First-principles data

At the PET-OMAD-S (machine-learned potential) level, Ir3Pt [P-6m2] shows a volume of the unit cell (Z = 1) of 57.27 Å³.

At the DFT (PBE) level, CsCl-type NiBe shows a unit cell volume (2 atoms) of 17.82 Å³.

According to DFT (PBEsol), V6CuAg3 intermetallic [Amm2] has a unit-cell volume (Z = 2) of 279.2 Å³.

According to MACE-MPA-0 (machine-learned potential), Pb2RuSnO6 [I4/m] has a cell volume V of 266.9 Å³ and a number of atoms in the cell of 20.

According to RPBE, ordered Mg0.75Cd0.25O [P-43m] has a unit cell volume (8 atoms) of 109.5 Å³.

At the SevenNet-0 (machine-learned potential) level, titanium vanadium oxide (TiVO4) [Pmn2_1] shows a unit-cell volume of 203.0 Å³ and a number of atoms in the cell of 12.

According to DFT (PBEsol), HfTaPt4 intermetallic [Pmmm] has a cell volume of 98.17 Å³ and a number of atoms in the cell of 6.

According to optB88-vdW, hafnium tin sulfide (HfSn2S6) [R-3] has a unit-cell volume (hexagonal axes, Z = 3) of 635.7 Å³ and a volume per atom of 23.54 Å³.

At the r2SCAN meta-GGA level, Mo2Co5NiAl4 intermetallic [I4/mmm] shows a unit cell volume of 282.6 Å³, a number of formula units Z of 2 and a volume per atom of 11.77 Å³.

At the r2SCAN meta-GGA level, Cu5ZnAl intermetallic [Cmcm] shows a cell volume (Z = 4) of 357.8 Å³.

According to r2SCAN+rVV10, Pb2TeS [R-3m] has a volume of the conventional unit cell (hexagonal axes) of 359.5 Å³, a number of formula units Z of 3 and a volume per atom of 29.96 Å³.

According to r2SCAN meta-GGA, SnCo2Zn11Cd4S18 [P3m1] has a unit cell volume of 754.6 Å³, a number of atoms in the cell of 36 and a volume per atom of 20.96 Å³.